DFT results

* IrPt$_2$ in Immm, no. 71: r2SCAN-L conventional cell volume (6 atoms) 91.80 Å³, volume per atom 15.30 Å³
* Zr$_{12}$Al$_5$GaN$_6$ in P$\bar{6}$2m, no. 189: r2SCAN conventional cell volume 392.5 Å³, number of atoms in the cell 24
* SrTiO$_3$ (strontium titanium trioxide) in R3m, no. 160: rigid-ion Morse (force field) (remark: doubtful) conventional cell volume (hexagonal axes) 181.1 Å³, number of formula units Z 3
* NaCd$_2$InS$_4$ in I$\bar{4}$2m, no. 121: PET-MAD-S 1.6 (machine-learned potential) conventional cell volume (Z = 2) 414.6 Å³
* CoPt2 in C2/m: HSE06 conventional cell volume (6 atoms) 87.13 Å³, volume per atom 14.52 Å³
* SrCO3 in R32: HSE06 conventional cell volume (hexagonal axes, Z = 3) 218.6 Å³, volume per atom 14.57 Å³
* V2SiN2S2 in P-6m2: PBE conventional cell volume (Z = 1) 81.86 Å³
* TmCsSiS₄ in #19: HSE06 conventional cell volume (Z = 4) 754.6 Å³
* CrNiSn in F-43m: WC (remark: not the ground state) conventional cell volume (12 atoms) 193.0 Å³
* Ti$_4$Se$_3$S in P$\bar{6}$m2, no. 187: r2SCAN conventional cell volume 138.9 Å³, number of formula units Z 1
* Ag$_3$PO$_4$ (trisilver phosphate) in P$\bar{4}$3n, no. 218: PBEsol conventional cell volume (16 atoms) 214.9 Å³, volume per atom 13.43 Å³
* Hf4CN3 in Cmmm: PBEsol conventional cell volume (16 atoms) 185.5 Å³
* Na$_2$Ni$_2$CS in P4mm, no. 99: PBEsol conventional cell volume (6 atoms) 102.5 Å³, volume per atom 17.09 Å³
* La2(CN2)3 in C2/c: r2SCAN conventional cell volume (Z = 4) 599.7 Å³
* Ga$_2$S$_3$ (digallium trisulfide) in R$\bar{3}$, no. 148: r2SCAN+D3(BJ)-ATM+SOC conventional cell volume (hexagonal axes, Z = 6) 554.5 Å³
* MgCd$_2$Nd in Fm$\bar{3}$m, no. 225: r2SCAN conventional cell volume 399.3 Å³, number of atoms in the cell 16, volume per atom 24.96 Å³